r2SCAN gives SrCu4P2 [R-3m] a mean atomic volume of 15.6 A^3/atom. r2SCAN predicts that Cu4Pd3Sn3 [P3m1] has a calculated density of 8.763 g/cm³, an average nearest-neighbour interatomic distance of 2.507 Å, a unit cell dimension a of 4.121 Å, a unit-cell edge length c of 11.98 Å and an avg. NN distance at the Pd site (10 neighbors) of 2.828 Å.